Within r2SCAN, sodium lanthanum titanate (NaLaTi2O6) (space group #123) is found to have a unit cell volume of 117.0 Å³ and a number of formula units Z of 1.

Within r2SCAN+rVV10, ZnSnBiAs (space group #160) is found to have a unit cell volume (hexagonal axes, 12 atoms) of 355.3 Å³.

Within PBE, TaMoN2 (space group #164) is found to have a unit cell volume of 167.8 Å³ and a number of atoms in the cell of 16.

Within r2SCAN, Pu3Si (space group #221) is found to have a unit cell volume of 95.12 Å³ and a number of atoms in the cell of 4.

niobium tetrafluoride (NbF4) (space group #139) was studied in vdW-DF3-opt1, where its unit cell volume equals 129.1 Å³ and its number of formula units Z equals 2.

Within PBEsol, NbZrN2 (space group P-6m2) is found to have a unit cell volume (Z = 1) of 44.20 Å³.

TiNb8 (space group #139) was studied in r2SCAN, where its unit cell volume (Z = 2) equals 322.4 Å³ and its volume per atom equals 17.91 Å³.

Ca6W2N6O (space group #148) was studied in r2SCAN+rVV10, where its unit cell volume (hexagonal axes) equals 727.2 Å³ and its number of formula units Z equals 3.

TiVCo2Sb2 (space group #115) was studied in MACE-MPA-0 (machine-learned potential), where its unit cell volume (6 atoms) equals 99.68 Å³.

CoIrGa2 (space group #123) was studied in r2SCAN, where its unit cell volume (4 atoms) equals 52.28 Å³.

Within r2SCAN, Sc2IrZn (space group #225) is found to have a unit cell volume of 277.9 Å³ and a number of atoms in the cell of 16.

Within r2SCAN, LuNiAlSi2 (space group #119) is found to have a unit cell volume of 153.1 Å³ and a number of atoms in the cell of 10.